First-principles data

- SnPbY2O6 (R-3, no. 148): r2SCAN volume of the conventional unit cell (hexagonal axes, 30 atoms) 460.5 Å³, volume per atom 15.35 Å³
- PtPd2H2 (P-3m1, no. 164): r2SCAN volume of the conventional unit cell (Z = 1) 52.35 Å³